First-principles data

half-Heusler PdScSb [F-43m], +0.5% biaxial strain in the (001) plane; PET-OMat-S (machine-learned potential); E(ε) − E(0): 0.487 meV/atom; ⟨σ∥⟩ (tension positive): 0.737 GPa
AlBAs2 [R3m], -2% uniaxial strain along [1-100]; CHGNet 0.3.0 (machine-learned potential) (remark: doubtful: it relaxed to a cell whose proportions differ from the given one's by over 8%); E(ε) − E(0): 1.662 meV/atom; applied uniaxial stress (σ > 0 for tension): -1.194 GPa
Zr2SrBaO6 [Amm2], +2% biaxial strain in the (100) plane, other dimensions held; GGA-PBEsol; E(ε) − E(0): 11.93 meV/atom; ⟨σ∥⟩ (tension positive): 6.551 GPa
Ba2Bi2O7 [C2/m], -3.6% biaxial strain in the (010) plane, other dimensions held; PET-MAD-S 1.6 (machine-learned potential); E(ε) − E(0): 23.00 meV/atom; ⟨σ∥⟩ (tension positive): -5.149 GPa
K2HgSnSe4 [I-42m], +3% biaxial strain in the (001) plane, other dimensions held; r²SCAN; E(ε) − E(0): 7.605 meV/atom; ⟨σ∥⟩ (tension positive): 1.298 GPa
MgSe2 [R-3m], +2.4% biaxial strain in the (0001) plane; SCAN; E(ε) − E(0): 7.945 meV/atom; ⟨σ∥⟩ (tension positive): 2.166 GPa
chalcopyrite AgAlS2 [I-42d], +2% biaxial strain in the (100) plane, other dimensions held; AM05; E(ε) − E(0): 7.203 meV/atom; ⟨σ∥⟩ (tension positive): 2.744 GPa
PdNiIn2Bi [P3m1], +2.25% biaxial strain in the (10-10) plane; PET-OMat-S (machine-learned potential); E(ε) − E(0): 5.366 meV/atom; ⟨σ∥⟩ (tension positive): 1.782 GPa
AlCo3Mn2 [Cmmm], +1% uniaxial strain along [001]; PET-OMat-S (machine-learned potential); E(ε) − E(0): 0.577 meV/atom; applied uniaxial stress (σ > 0 for tension): 1.582 GPa
rock salt cadmium sulphide, -0.5% biaxial strain in the (110) plane; GGA-PBEsol; E(ε) − E(0): 0.568 meV/atom; ⟨σ∥⟩ (tension positive): -0.708 GPa
beta-lithium orthotantalate [C2/c], +1% uniaxial strain along [001]; MACE-MPA-0 (machine-learned potential); E(ε) − E(0): 0.457 meV/atom; applied uniaxial stress (σ > 0 for tension): 1.473 GPa
chalcopyrite zinc tin arsenide [I-42d], -1% biaxial strain in the (001) plane; LDA; E(ε) − E(0): 1.541 meV/atom; ⟨σ∥⟩ (tension positive): -1.028 GPa